Simulation summary

ordered MnS0.75Te0.25 (Cm, #8) was studied in PBEsol+DMFT (remark: not the ground state), where its largest lasting moment of a d shell in the paramagnet equals 4.827 μB and its largest instantaneous moment of a d shell equals 4.845 μB.